Computed values

K2Cd2O3 (P21/c) by GW (G₀W₀@r2SCAN) → quasiparticle weight at the valence band maximum 0.72, QP weight at the CBM 0.80, computed E_g (with SOC) 2.15 eV, computed minimum direct band gap with spin-orbit coupling 2.15 eV
Rh3AgGa2 (P2/m) by r2SCAN+SOC → density of states within about 0.2 eV of the Fermi energy 0.517 states/eV per atom
InN (F-43m), holes by r2SCAN with spin–orbit coupling (remark: The undoped crystal's own electrons and holes change the coefficient by 10 μV/K or more up to 10²⁰ per cm³ at 300 K, up to 10²⁰ at 600 K and up to 10²⁰ at 900 K, and the second set's often at heavier doping and lower temperature too. Those values, of which some even have their sign reversed, hang on the gap, and on giving electrons and holes the same relaxation time. r2SCAN can close a real gap. HSE06 gives these bands a gap of 0.48 eV) → S at carrier concentration 1e+18 cm⁻³ and T = 300 K -37 μV/K, S at carrier concentration 1e+19 cm⁻³ and T = 300 K 131 μV/K, S at carrier concentration 1e+20 cm⁻³ and T = 300 K 221 μV/K, S at carrier concentration 1e+21 cm⁻³ and T = 300 K 79 μV/K
tetragonal Al2IrMgBa (No. 123) by DFT (r2SCAN) → nearest-neighbour Ir–Al distance 2.41 Å, nearest-neighbour Mg–Ir distance 2.55 Å, nearest-neighbour Ba–Mg distance 3.41 Å
Fm-3m Co2MnSi(110) on Pm-3m BaSnO3(110) by r2SCAN+rVV10 with HSE06 band edges (remark: this method failed a lab check: a barrier's change between two metals on one substrate) → n-type Schottky barrier height -0.35 eV, p-type Schottky barrier height 2.93 eV
triclinic C14H18ClNO3 (No. 2) by r2SCAN+rVV10 → 2p-projected electron count per C site in the occupied bands 2.7, normalized first moment of the occupied C 2p projected density of states about the VBM -5.71 eV, 1s-projected electron count per H site in the occupied bands 0.7, normalized first moment of the occupied H 1s projected density of states about the VBM -5.94 eV, 2p-projected electron count per O site in the occupied bands 4.4, normalized first moment of the occupied O 2p projected density of states about the VBM -4.90 eV
cubic AlCoFeGe (No. 216) by DFT (r2SCAN) → bare conduction-electron plasma energy E_p 3.56 eV, first (lowest) plasmon energy 20.36 eV, solar absorptance α_s (opaque) 49 %, T_vis of a 10 nm film 28 %, average interband contribution to Im(ε) in the 800–2500 nm range 24
triclinic RbBr6Cl (No. 1) by hybrid DFT (HSE06) → computed minimum direct band gap 3.03 eV, computed E_g (with SOC) 2.95 eV
orthorhombic HfO2 (No. 29), substitutional Y on the Hf site by PBE0 → (0/-) level relative to the valence band maximum 0.96 eV
tetragonal Cu2Pd (No. 139) by DFT (r2SCAN) → ρ(300 K) 2.1 micro-ohm cm
interface of Si with SiGe (Ge fraction 0.125) on a (001) Si0.65625Ge0.34375 substrate by HSE06 with spin–orbit coupling → barrier height for electrons going from the first layer to the second layer 0.097 eV, barrier height for holes going from the first layer to the second layer -0.060 eV, computed energy gap of the first layer 0.896 eV, computed energy gap of the second layer 0.934 eV
orthorhombic Ru6Zr5Hf (No. 71) by DFT (r2SCAN) → average interband contribution to Im(ε) in the 800–2500 nm range 29